Q: What does r²SCAN+rVV10 give for Mo2TcSe4 (#2)?
A: The unit cell volume (14 atoms) is 299.2 Å³ and the volume per atom is 21.37 Å³.

Q: What does r2SCAN give for La2FeSi3 (Fmmm)?
A: The unit cell volume is 1044 Å³ and the number of atoms in the cell is 48.

Task: estimate the r²SCAN+U result for In2V2O7 (C2/m).
Answer: unit cell volume 293.5 Å³, number of atoms in the cell 22 and volume per atom 13.34 Å³

Task: estimate the r²SCAN+rVV10 result for Ni2CuSn (#225).
Answer: unit cell volume 205.7 Å³ and number of atoms in the cell 16

Q: What does MACE-MPA-0 (machine-learned potential) give for YRe2Ga2C (#123)?
A: The unit cell volume (Z = 1) is 92.62 Å³ and the volume per atom is 15.44 Å³.

Task: estimate the OFR2 result for MgTaIr2 (#139).
Answer: unit cell volume 121.9 Å³, number of atoms in the cell 8 and volume per atom 15.24 Å³

Q: What does r2SCAN give for Pd9Si2 (#62)?
A: The unit cell volume (Z = 4) is 640.2 Å³.

Task: estimate the r2SCAN result for CuIr (#123).
Answer: unit cell volume (2 atoms) 26.21 Å³